Calculated properties

* orthorhombic intermetallic NiPd₆Ga₂ (Fmmm, No. 69): r²SCAN + spin-orbit coupling orbital moments (spins along a, Ni) 0.063 μB
* trigonal nickel selenide (Ni₂Se₃) (P3̄1c, No. 163): r²SCAN + spin-orbit coupling orbital moments (spins along c, Se) 0.003 μB
* TaV2Sn (P4/mmm): r²SCAN + spin-orbit coupling orbital moments (spins along c, V) -0.066 μB, orbital moments (spins along a, V) -0.055 μB
* orthorhombic cobalt rhodium germanide (CoRhGe₂) (Pmc2₁, No. 26): r²SCAN + spin-orbit coupling orbital moments (spins along c, Co) 0.042 μB
* tetragonal barium vanadium arsenide (BaV₂As₂) (I4/mmm, No. 139): r²SCAN + spin-orbit coupling orbital moments (spins along c, V) -0.024 μB, orbital moments (spins along a, V) -0.024 μB
* Ni9CuAl2 (P4/mmm): r²SCAN + spin-orbit coupling orbital moments (spins along c, Cu) 0.008 μB, orbital moments (spins along a, Cu) 0.004 μB
* cubic ordered V₃Ga₀.₅Al₀.₅ (Pm3̄, No. 200): r²SCAN + spin-orbit coupling orbital moments (spins along [111], V) -0.018 μB, orbital moments (spins along [2 −1 −1], V) -0.019 μB
* cubic intermetallic CaY₃Fe (Pm3̄m, No. 221): r²SCAN + spin-orbit coupling orbital moments (spins along a, Y) -0.003 μB, orbital moments (spins along a, Fe) 0.037 μB
* orthorhombic intermetallic YHfCo₂Zn (Imm2, No. 44): r²SCAN + spin-orbit coupling orbital moments (spins along c, Co) 0.052 μB, orbital moments (spins along b, Hf) 0.000 μB, orbital moments (spins along b, Co) 0.057 μB
* orthorhombic vanadium iron germanide (VFe₁₄Ge) (Cmmm, No. 65): r²SCAN + spin-orbit coupling orbital moments (spins along c, V) -0.025 μB, orbital moments (spins along a, V) -0.026 μB
* Y2Co2Al (Immm): r²SCAN + spin-orbit coupling orbital moments (spins along c, Y) -0.001 μB, orbital moments (spins along c, Co) 0.070 μB
* monoclinic intermetallic VFePt₃ (C2/c, No. 15): r²SCAN + spin-orbit coupling orbital moments (spins along b, V) 0.043 μB